Na₂MnCl₆ [P4₂/mnm] / DFT (PBE) / volume 26 A^3/atom